At the r2SCAN meta-GGA level, LiSc2SnO (space group No. 123) shows a principal EFG component Vzz at the Li site of -0.09 ×10²¹ V/m², a Li quadrupolar asymmetry parameter ηQ of 0.00, an abs(CQ) for Li of 0.085 MHz, a highest pure quadrupole resonance frequency of lithium of 0.043 MHz, a principal EFG component Vzz at the Sc site of 3.75 ×10²¹ V/m² and a Sc quadrupolar asymmetry parameter ηQ of 0.82.
According to r²SCAN+rVV10 with HSE06 band edges, substitutional N on the S site in YPSe3S (space group No. 2) (in the growth that favours it most) has a formation energy with the Fermi level at midgap of 1.63 eV.
According to HSE06 hybrid DFT, AgInGeO4 (space group No. 82) has a calculated direct gap Eg,dir of 2.683 eV.
According to r2SCAN meta-GGA, MgRh2Zn8 (space group No. 12) has an interband imaginary permittivity ε″ at 3 eV of 15 and an interband imaginary permittivity ε″ at 5 eV of 6.6.
According to r²SCAN + spin-orbit coupling, RbIF2 (space group No. 166) has a valence-band spin splitting of 0.00 meV, a valence-band linear Rashba/Dresselhaus spin-splitting coefficient of 0.00 eV Å, a SOC-induced conduction-band spin splitting of 0.00 meV and a k-linear conduction-band spin-splitting coefficient of 0.00 eV Å.
At the TM level, RhMoO5 (space group No. 38) (at 2 GPa) shows a near-Fermi-level density of states (DOS, window half-width ≈ 0.2 eV) of 0.320 states/eV per atom.
According to HSE06 hybrid DFT, C6HCl6N (space group Pbcm) has a calculated smallest valence-to-conduction band separation at the same k-point of 4.32 eV and a calculated fundamental gap including spin–orbit effects of 4.32 eV.
At the r²SCAN+rVV10 level, SrGaSb (space group Pnma) shows a distance between nearest gallium atoms of 2.67 angstrom, a shortest Ga–Sb distance of 2.79 angstrom and a shortest Sr–Sb distance of 3.27 angstrom.
According to r²SCAN+rVV10, post-perovskite CaPtO3(011) with a cubic TiN(100) overlayer has a d_min (film–substrate) of 1.90 angstrom and an interfacial dipole energy of -2.42 eV.
According to r2SCAN meta-GGA, Y7Au3 (space group P63mc) has a Js of 0.087 T and an electron spin polarisation at εF of -1 %.
At the r2SCAN meta-GGA level, Ag3Au4Ga4 (space group P-1) shows an interband imaginary permittivity ε″ at 3 eV of 8.8 and an interband imaginary permittivity ε″ at 5 eV of 4.3.
At the r²SCAN+U level, KNi(SeO4)2 (space group P-1) shows a Pugh's ratio B/G of 1.47, a P-wave velocity VP of 4.16 km/s, a transverse sound velocity of 2.49 km/s, an average acoustic velocity of 2.75 km/s, a Debye characteristic temperature of 338 K and an amorphous limit of the lattice thermal conductivity of 0.86 W/(m·K).